Calculated properties

Compound  Symmetry  Theory  Remark  Result
C1 Fe3 N5 Ti3  P3m1  r2SCAN  doubtful: the run may have ended in a false, metastable or unconverged electronic or spin state  volume of the conventional unit cell 108.4 Å³; number of formula units Z 1
Sc5Co4Ni  P4/mmm  PET-OMat-S (machine-learned potential)  -  volume of the conventional unit cell 153.5 Å³; number of formula units Z 1; volume per atom 15.35 Å³
F8 Ru1 Zr1  Cmmm  r²SCAN+rVV10  -  volume of the conventional unit cell 251.6 Å³; number of formula units Z 2
In2 O7 Si2  P41212  r2SCAN  -  volume of the conventional unit cell 493.2 Å³; number of atoms in the cell 44
LaGa2Si2  R-3m  r2SCAN  -  volume of the conventional unit cell (hexagonal axes) 666.9 Å³; number of formula units Z 6
Ba1 Mn1 O6 Sr1 Te1  F-43m  BEEF-vdW  not the ground state  volume of the conventional unit cell 560.6 Å³; number of formula units Z 4; volume per atom 14.01 Å³
Ba2 O6 Sn1 Ti1  Amm2  PBEsol  -  volume of the conventional unit cell (20 atoms) 268.8 Å³
zinc-blende HgS  -  PBE  -  volume of the conventional unit cell (Z = 4) 216.1 Å³
Mn1 Rh9 Sc2  P4/mmm  r2SCAN  -  volume of the conventional unit cell 173.4 Å³; number of formula units Z 1
C1 Nb1 Pb1 Sn1  P3m1  PBEsol  -  volume of the conventional unit cell 83.69 Å³; number of formula units Z 1
Nb4 Pd1 Pt5  P4/mmm  r2SCAN  -  volume of the conventional unit cell (10 atoms) 159.6 Å³; volume per atom 15.96 Å³
Nd1 P3 Zn3  P63/mmc  HSE06  -  volume of the conventional unit cell (Z = 2) 284.2 Å³; volume per atom 20.30 Å³
Mg6GaSn  P4/mmm  PBEsol  -  volume of the conventional unit cell 168.4 Å³; number of atoms in the cell 8
Mo5 Ta2 V1  I4/mmm  r²SCAN+SOC  -  volume of the conventional unit cell 253.4 Å³; number of formula units Z 2
Be2Zn3SSe4  I-4m2  optPBE-vdW  -  volume of the conventional unit cell 411.7 Å³; number of atoms in the cell 20
PbCd3TeSSe2  Cm  PBEsol  -  volume of the conventional unit cell 471.2 Å³; number of atoms in the cell 16; volume per atom 29.45 Å³